First-principles data

Crystal, Symmetry, Method, Remark, Heat of formation [eV atom⁻¹], observed
LaCuGe2, Cmcm, r2SCAN, -, -0.7, -
CaZnPF, R-3m, r2SCAN, -, -2.1, -
Rb2Mn3F6, R-3m, r2SCAN+U, -, -2.1, -
Mg3MnTe4, P-4m2, r2SCAN+rVV10, -, -0.9, -
Sc2TcZn, Fm-3m, PBEsol, -, -0.3, -
Al4As3P, P-43m, r2SCAN, -, -0.7, -
Cu2BeSiTe4, I-42m, r2SCANh, -, -0.2, -
TiRuRhAl, P4mm, LDA, doubtful: it includes the strain energy of another functional's geometry, -0.9, -
Ta2Pd2GaAl, P-4m2, HSE06, -, -0.4, -
CaAu5, F-43m, r2SCAN, -, -0.4, -
Rb2CaMgF6, Fm-3m, PBE, -, -3.4, -
PdPt3S4, Pmmm, r2SCAN, -, -0.5, -
Tl2CdSnSe4, I-42m, r2SCAN+rVV10, -, -0.6, -
HoTaO4, P2/c, PBE, -, -3.3, -
Tl5Lu3Y2O10, C2/m, HSE06+D3, -, -2.5, -
SrPd4Sn2, I4/mcm, PBE, -, -0.7, -
LiMgAuSb, F-43m, r2SCAN, -, -0.3, -
Cr2S2Cl, Pnma, r2SCAN+rVV10, -, -1.1, -
RbNa2BP2, I4/mmm, r2SCAN+rVV10, -, -0.5, -
Pt2InSn, Pmmn, r2SCAN, -, -0.6, -
Al2Ti2O7, Cm, r2SCAN, -, -3.3, -
MgCo2NiB2, P6222, r2SCAN, -, -0.3, -
Li2PdPb, F-43m, r2SCAN, -, -0.5, -
AlB2-type HfB2, -, MACE-MPA-0 (machine-learned potential), -, -1.0, formation enthalpy -80 kcal/mol (298 K)